{"compound": "Pd₃B", "space_group": "No. 62", "system": "(031)-oriented surface", "method": "DFT-r2SCAN", "specific surface energy [J/m2]": 1.50}
{"compound": "NaHoCl₄", "space_group": "No. 2", "system": "(001)-oriented surface", "method": "r2SCAN+rVV10", "specific surface energy [J/m2]": 0.30}
{"compound": "Ni(BF₄)F", "space_group": "No. 15", "system": "(110)-oriented surface", "method": "r2SCAN+U", "specific surface energy [J/m2]": 0.29}
{"compound": "Sr₁₁Pb₄Ti₁₀O₃₅", "space_group": "No. 79", "system": "(110)-oriented surface", "method": "DFT-r2SCAN", "specific surface energy [J/m2]": 1.04}
{"compound": "Mn₅FeGe₃", "space_group": "No. 193", "system": "(101̄0)-oriented surface", "method": "DFT-r2SCAN", "specific surface energy [J/m2]": 1.07}
{"compound": "IrP2", "space_group": "P21/c", "system": "(001) surface, ending in P over P and Ir", "method": "DFT-r2SCAN", "specific surface energy [J/m2]": 1.56}
{"compound": "Nb₃Sb₂Te₅", "space_group": "No. 217", "system": "(100)-oriented surface", "method": "r2SCAN+rVV10", "specific surface energy [J/m2]": 1.30}
{"compound": "Ca₉Sn₃N₂", "space_group": "No. 164", "system": "(011̄1)-oriented surface", "method": "DFT-r2SCAN", "specific surface energy [J/m2]": 0.75}
{"compound": "ZrZnGa2", "space_group": "P4/mmm", "system": "(212) surface", "method": "DFT-r2SCAN", "specific surface energy [J/m2]": 1.47}
{"compound": "PdTe₇O₁₅", "space_group": "No. 1", "system": "(110)-oriented surface", "method": "r2SCAN+rVV10", "remark": "may be polar", "specific surface energy [J/m2]": 0.66}
{"compound": "BiGeTe₃", "space_group": "No. 163", "system": "(0001)-oriented surface", "method": "r2SCAN+rVV10", "specific surface energy [J/m2]": 0.14}
{"compound": "Cd2SiO5", "space_group": "Imm2", "system": "(110) surface", "method": "DFT-r2SCAN", "specific surface energy [J/m2]": 0.91}
{"compound": "Cs6NaPb5Br18", "space_group": "P-1", "system": "(100) surface", "method": "r2SCAN+rVV10", "specific surface energy [J/m2]": 0.27}
{"compound": "MnF2", "space_group": "Pbcn", "system": "(111) surface", "method": "r2SCAN+U", "specific surface energy [J/m2]": 0.59}
{"compound": "Mn₃Fe₂Ge₃", "space_group": "No. 193", "system": "(101̄0)-oriented surface", "method": "DFT-r2SCAN", "specific surface energy [J/m2]": 1.31}
{"compound": "In₄Bi₃", "space_group": "No. 63", "system": "(131)-oriented surface", "method": "r2SCAN+rVV10", "remark": "perhaps lowered by a distortion", "specific surface energy [J/m2]": 0.57}
{"compound": "FeGa2", "space_group": "P4/mmm", "system": "(100) surface", "method": "DFT-r2SCAN", "specific surface energy [J/m2]": 1.43}
{"compound": "Sc4Sn3", "space_group": "I-43d", "system": "(321) surface", "method": "DFT-PBEsol", "specific surface energy [J/m2]": 1.34}
{"compound": "Na2Li2Mn2P2S", "space_group": "I4mm", "system": "(103) surface", "method": "DFT-r2SCAN", "specific surface energy [J/m2]": 0.63}
{"compound": "SbI₄", "space_group": "No. 215", "system": "(111)-oriented surface", "method": "r2SCAN+rVV10", "remark": "perhaps lowered by a distortion", "specific surface energy [J/m2]": 0.12}
{"compound": "Ta₇Mo₅", "space_group": "No. 65", "system": "(041)-oriented surface", "method": "DFT-r2SCAN", "specific surface energy [J/m2]": 3.02}
{"compound": "GaGeO₂", "space_group": "No. 166", "system": "(0001)-oriented surface", "method": "DFT-r2SCAN", "specific surface energy [J/m2]": 0.52}
{"compound": "RbGdS₂", "space_group": "No. 166", "system": "(0001)-oriented surface, top layer a half-occupied layer of Rb, then S", "method": "r2SCAN+rVV10", "specific surface energy [J/m2]": 0.62}
{"compound": "Na₃SF", "space_group": "No. 62", "system": "(121)-oriented surface", "method": "r2SCAN+rVV10", "remark": "perhaps lowered by a distortion", "specific surface energy [J/m2]": 0.47}
{"compound": "Nb₃S₄", "space_group": "No. 176", "system": "(112̄0)-oriented surface, top layer a half-occupied layer of S, then Nb", "method": "DFT-r2SCAN", "specific surface energy [J/m2]": 0.92}
{"compound": "CaLa2C", "space_group": "P-3m1", "system": "(10-10) surface", "method": "DFT-r2SCAN", "specific surface energy [J/m2]": 0.69}
{"compound": "Pr₃Th₄N₇", "space_group": "No. 146", "system": "(101̄1)-oriented surface", "method": "DFT-r2SCAN", "specific surface energy [J/m2]": 1.44}
{"compound": "tetragonal Fe₃B", "space_group": "No. 82", "system": "(321)-oriented surface", "method": "DFT-r2SCAN", "specific surface energy [J/m2]": 2.60}
{"compound": "ScHfB₄", "space_group": "No. 71", "system": "(112)-oriented surface", "method": "DFT-PBEsol", "specific surface energy [J/m2]": 3.07}
{"compound": "Ho₅Sb₃", "space_group": "No. 193", "system": "(0001)-oriented surface, top layer a half-occupied layer of Ho, then Ho₃Sb₃", "method": "r2SCAN+rVV10", "specific surface energy [J/m2]": 1.19}
{"compound": "Ru₃Ir₅", "space_group": "No. 119", "system": "(112)-oriented surface", "method": "DFT-r2SCAN", "specific surface energy [J/m2]": 2.99}
{"compound": "TiSn3O8", "space_group": "Immm", "system": "(010) surface, ending in 2 O over TiSn3O4", "method": "DFT-r2SCAN", "specific surface energy [J/m2]": 1.29}